With DD-RSH-CAM, we obtain for Mg at the Ga position in RbGaCr2O8 in C2/m (remark: further charges may be stable) a (-/0) defect level above the top of the valence band of 2.72 eV and a (-/0) defect level below the bottom of the conduction band of 3.14 eV.
Calculations on CH10BN3 in I4_1/amd with r2SCAN+rVV10 shifted to the HSE06 gap yield a no(589 nm) of 1.55 and a refractive index along the c axis at 589 nm of 1.63.
Calculations on SrCu(SeO3)2 in C2/c with r2SCAN and HSE06 yield a high-frequency dielectric constant ε∞ of 3.20, an ionic contribution to the dielectric constant of 3.76, an optical index n of 1.79, a birefringence Δn of 0.216, a R (below Eg) of 0.080 and an electronic contribution to the polarizability of 15.5 Å³ per formula unit.
Calculations on NiMn2Te4 in Fd-3m with r2SCAN meta-GGA yield a bulk modulus K of 52 GPa.
With r2SCAN+U, we obtain for Mg2Ni2RhO6 in C2/m a net magnetization of 0.32 T and a degree of spin polarisation at the Fermi energy of 100 %.
With DD-RSH-CAM, we obtain for W on Nb's site in Mg2NbN3 in C2/c (remark: further charges may be stable) a (0/+) defect level above the top of the valence band of 2.20 eV and a (0/+) defect level below the bottom of the conduction band of 0.59 eV.
With TM, we obtain for Rb2K2BeP2 in R-3m an electron effective mass of 0.31 m_e.
With r2SCAN+U, we obtain for Cs2V4O9 in P4_2/m a mean phonon frequency ⟨ω⟩ for Cs atoms of 57 cm⁻¹, a mean phonon frequency ⟨ω⟩ for V atoms of 362 cm⁻¹ and a mean phonon frequency ⟨ω⟩ for O atoms of 433 cm⁻¹.
With r2SCAN+rVV10, we obtain for In3SbTe2 in Immm a theoretical fundamental gap including spin–orbit effects of 0.00 eV.
With r2SCAN+rVV10, we obtain for Hf at the Co position (site 1 of 2) in C14 TaCo2 (1 in every 24 substituted) a N(E) within ~0.4 eV of EF of 1.203 states/eV per atom, a DOS spin polarization near EF of -17.62 %, a net spin magnetisation per cell of 33.68 Bohr magnetons and a highest spin magnetic moment among all atomic sites of 1.714 Bohr magnetons.
Calculations on HgZnTe2 in P-4m2 with HSE06 + SOC yield a S_undoped(600 K) of -426 uV/K and a S_undoped(900 K) of -284 uV/K.
With r2SCAN with HSE06 band edges, we obtain for a Mn3Si/a-HfO2 gate stack (remark: a learned potential made the glass; doubtful) a Schottky barrier Φp of 3.894 eV.
Calculations on antiperovskite Sr3PbO with r2SCAN+rVV10 yield an absorptive part of the interband relative permittivity at 0.5 eV of 8.5, an absorptive part of the interband relative permittivity at 0.75 eV of 7.6, an absorptive part of the interband relative permittivity at 1 eV of 8.1, an absorptive part of the interband relative permittivity at 1.25 eV of 8.6, an absorptive part of the interband relative permittivity at 1.5 eV of 8.9 and an absorptive part of the interband relative permittivity at 2 eV of 9.0.
Calculations on Sr2CaLaIr in P4/mmm with r2SCAN meta-GGA yield a partial DOS of Sr 4d states at EF per eV and Sr atom of 0.53, a partial DOS of Ca 3d states at EF per eV and Ca atom of 0.61, a partial DOS of La 5d states at EF per eV and La atom of 0.87, a partial DOS of La 4f states at EF per eV and La atom of 0.041 and a partial DOS of Ir 5d states at EF per eV and Ir atom of 0.15.
With r2SCAN meta-GGA, we obtain for Ba3Ge6O12N2 in P-3 (temp. 300 K) a 100 × F_cubic/F_harmonic at classical thermal displacements of 16, a percentage contribution of four-phonon processes to the scattering of heat-carrying phonons of 14 and a 100 × κC/(κP + κC) of 19.
Calculations on ThFe4Al8 in I4/mmm with r2SCAN meta-GGA yield a density of states at the Fermi level with spin-orbit coupling of 0.50 per eV per atom.
Calculations on MoPtSe2Te2 in P-3m1 with vdW-DF-cx (remark: doubtful: it includes the strain energy of another functional's geometry) yield a ΔEf of -0.16 eV/atom.
With r2SCAN+rVV10, we obtain for MgSb2F12 in P-1 a modulus of elasticity in shear of 21.0 GPa, an elastic modulus (E) of 50.2 GPa, a Poisson's ratio σ of 0.19, a calculated density of 4.32 g cm⁻³, a bulk modulus (K) of 25.8 GPa and a universal anisotropy index A^U of 0.52.
With r2SCAN meta-GGA, we obtain for CoNiAlSi2 in P2/m (periodic 1/1 multilayer) a ΔEf of -0.48 eV/atom.
With PBEsol+DMFT, we obtain for NbAl in P4/mmm a theoretical bandgap of 0.00 eV.
Calculations on a nanosheet of InSiTe3 in C2/m (1L) with TM yield a surface ionization potential of 5.29 eV.
Calculations on Os at the Zr position in a-ZrO (atomic ratio Zr:O = 33.3:66.7) (site average) with HSE06 hybrid DFT (remark: this method failed its lab check; a learned potential made the glass) yield a (+/2+) defect level above the top of the valence band of 1.55 eV, a (+/2+) defect level below the bottom of the conduction band of 3.66 eV, a (0/+) defect level above the top of the valence band of 2.58 eV, a (0/+) defect level below the bottom of the conduction band of 2.63 eV, a (-/0) defect level above the top of the valence band of 3.25 eV and a (-/0) defect level below the bottom of the conduction band of 1.96 eV.
With r2SCAN meta-GGA, we obtain for ErMo2SbO9 in C2/c an electron effective mass at 18° from the c axis of 1.9 m_e, a me* along b of 3.2 m_e and an effective electron mass at 18° to the a* axis of 3.5 m_e.
Calculations on Ta2NiAs in Amm2 with r2SCAN meta-GGA yield a number of electrons in occupied 4p states per As atom of 3.7 and a barycentre of the filled part of the As 4p band referenced to the Fermi energy of -5.41 eV.
With r2SCAN+rVV10, we obtain for RbBi in P21/c a ΔEf of -0.48 eV/atom.
With PBEsol + SOC, we obtain for PtSi in I4/mcm an electron–phonon mass-enhancement parameter λ of 0.19, a proportion of the total e-ph coupling strength λ carried by the three lowest-lying branches of 36 %, a SC transition temperature (Tc) of 0.00 K, an anisotropic superconducting transition temperature of 0.00 K, a renormalized Sommerfeld coefficient γ0(1 + λep) of 0.87 mJ/(K² mol of formula units) and an electronic density of states N(EF) for both spin directions of 0.16 per eV per atom. As measured, PtSi (B31, Pnma) has a superconducting temperature of 0.88 K.
With r2SCAN+rVV10 with HSE06 band edges, we obtain for a S vacancy defect in TlBiS2 in R-3m (remark: further charges may be stable) a ZPL (h⁺ capture at q = 0) of 0.44 eV, a lattice relaxation energy for hole capture by the 0 charge state of 0.45 eV, a mean energy of the phonons coupled to hole capture by a centre of charge 0 of 15 meV, a lower bound on the electron–phonon coupling strength (Huang–Rhys S) for hole capture at defect charge 0 of 30.4 and a classical energy barrier for hole capture by multiphonon emission at charge 0 of 0.00 eV.
With r2SCAN with HSE06 band edges, we obtain for Ge vacancy in La2MgGeO6 in R-3 (in the growth that favours it most) (remark: further charges may be stable) a midgap formation energy of 1.10 eV.
With r2SCAN meta-GGA, we obtain for Ho2Pd2In in P4/mbm a mean net atomic charge of Ho from Bader analysis of 1.58 e, a mean net atomic charge of Pd from Bader analysis of -1.34 e and a mean net atomic charge of In from Bader analysis of -0.48 e.
Calculations on C13H12N4O7 in P-1 with HSE06 hybrid DFT yield a theoretical minimum direct energy gap of 2.92 eV and a theoretical fundamental gap including spin–orbit effects of 2.85 eV.
Calculations on CeSeCl in P21/c with r2SCAN+rVV10 yield an energy above the convex hull of 50 meV atom⁻¹, a cohesive energy of 5.21 eV/atom and a calculated density of 4.77 g cm⁻³.
With r2SCAN shifted to the HSE06 gap, we obtain for Rb3(SO4)F in I4/mcm a zero-frequency electronic refractive index of 1.53, a high-frequency dielectric constant ε∞ of 2.35, a n at 589 nm of 1.54, a long-wavelength Δn of 0.003, a 589 nm birefringence of 0.004 and an Abbe value of 86.